First-principles data

- Rh$_6$VO$_{24}$P$_5$ (Imm2, No. 44): r2SCAN dimensionless Fröhlich parameter α (holes) 1.45, binding energy of the large hole polaron 126.0 meV, mode-averaged longitudinal polar-optical phonon energy 86 meV, electronic dielectric constant used for the polaron calculation 5.16, static dielectric constant used in the polaron calculation 7.5